MACE-MPA-0 (machine-learned potential) gives tetragonal sodium lanthanum oxide NaLaO$_{2}$ (I4$_{1}$/amd) a volume of the conventional unit cell (Z = 4) of 265.5 Å³.